| Formula | Space group | System | measured | Method | Result |
|---|---|---|---|---|---|
| lithium yttrium palladium germanide (LiYPdGe) | F-43m, #216 | - | - | DFT-HSE06 | computed Eg (direct) 1.097 eV |
| magnesium zinc telluride (Mg5ZnTe6) | P-31m, #162 | ε_[0001] = +1%, uniaxial | - | HISS+SOC | computed Eg (direct) 0.555 eV; strain energy per atom 0.714 meV per atom; uniaxial stress σ (positive in tension) 0.891 GPa |
| PbFCl-type BiOBr | - | - | smallest direct gap 3.0 eV (293 K, optical absorption) | DFT-PBEsol | computed Eg (direct) 2.356 eV |
| niobium iridium silicide (NbIrSi) | F-43m, #216 | fixed NbCoSi cell | - | HLE17 | computed Eg (direct) 0.633 eV |